crystal	space group	case	theory	remark	result
SrCa2Al2Ge2	Immm, No. 71	-	r²SCAN	-	imaginary part of the interband dielectric function at 0.5 eV 0.62; imaginary part of the interband dielectric function at 0.75 eV 7.3; imaginary part of the interband dielectric function at 1 eV 9.0; imaginary part of the interband dielectric function at 1.25 eV 9.6; imaginary part of the interband dielectric function at 1.5 eV 9.1; imaginary part of the interband dielectric function at 2 eV 15
RhF3	R-3c	-	PBEsol+DMFT	-	largest long-lived d-shell local moment in the paramagnetic state 0.009 μB; max. d-shell μ_inst 0.814 μB
Na8ZnMn2O3F8	P3m1, No. 156	-	HSE	-	heat of formation -2.51 eV per atom
gamma-GaSe	R3m, No. 160	Bi on the Ga site (Bi_Ga) (site 1 of 2), 1 of 14 replaced	r²SCAN+rVV10	-	substitution energy E_sub 2.20 eV
Al7AsSb6	I-4m2, No. 119	-	HISS+SOC	-	calculated smallest valence-to-conduction band gap at the same k-point 1.591 eV
CsCuZnS2	Cmme	-	r²SCAN+rVV10	-	EFG tensor eigenvalue Vzz for Cs -2.07 ×10²¹ V/m²; Cs-site field-gradient asymmetry parameter 0.26; unsigned quadrupole coupling constant (QCC) of Cs 0.171 MHz; highest NQR transition frequency for Cs 0.036 MHz; EFG tensor eigenvalue Vzz for Cu -11.3 ×10²¹ V/m²; Cu-site field-gradient asymmetry parameter 0.29
LiHP2O6	C2/c	-	r²SCAN	has imaginary modes	frequency of the most unstable phonon mode -541 cm⁻¹; highest phonon frequency ω_max 1454 cm⁻¹; highest zone-centre LO frequency 1454 cm⁻¹
LiMn2SbO6	R3, No. 146	-	HSE	-	calculated bandgap 1.89 eV
Co71Mo8P21 glass	-	-	r²SCAN	a learned potential made the glass	mass density (ρ) 8.29 g/cm3
C3H6N4O5	P21/c, No. 14	-	r²SCAN+rVV10	-	electron density-of-states effective mass 8.9 m₀; effective density of states for electrons at T = 300 K 6.7e+20 cm⁻³; gap to the next-higher conduction band 0.00 eV; hole effective mass mh* 18 m₀; effective hole mass for density of states calculations 16 m₀; valence band effective density of states Nv at 300 K 1.6e+21 cm⁻³
LaCrSbO6	Cc	-	r²SCAN+U	-	shear modulus G 55.5 GPa; Young's modulus 148 GPa; Poisson ratio (ν) 0.33; calculated density 5.65 g/cm3; modulus of hydrostatic compression 139 GPa; elastic anisotropy index Aᵁ 1.1
ordered Cd0.5Zn0.5S	Pna21, No. 33	Pm on the Cd site (Pm_Cd), in the growth limit that most favours this defect	r²SCAN with HSE06 band edges	-	defect formation energy of the +1 charge state for EF at the valence band edge -0.73 eV; defect formation energy of the 0 charge state for EF at the valence band edge 1.92 eV
α-Ca(BH4)2	Fddd, No. 70	electrons	r²SCAN+SOC	-	thermoelectric power at 600 K and a carrier density of 1e+18 cm⁻³ -539 μV K⁻¹; thermoelectric power at 600 K and a carrier density of 1e+19 cm⁻³ -342 μV K⁻¹; thermoelectric power at 600 K and a carrier density of 1e+20 cm⁻³ -159 μV K⁻¹; thermoelectric power at 600 K and a carrier density of 1e+21 cm⁻³ -42 μV K⁻¹
(Al2O3)0.56(B2O3)0.22(Y2O3)0.22 glass	-	-	r²SCAN+rVV10	a learned potential made the glass	mass density (ρ) 3.548 g/cm3; Young's modulus 116.317 GPa; mean number of nearest neighbours around a cation 4.692; average bond length 1.907 angstrom; ΔE_form -3.236 eV per atom
Y3Ir2Ga9	Immm, No. 71	-	r²SCAN	-	imaginary part of the interband dielectric function at 3 eV 19; imaginary part of the interband dielectric function at 5 eV 11
Na2TeI6	Fddd, No. 70	-	r²SCAN+rVV10	-	atomic volume 39.1 Å³/atom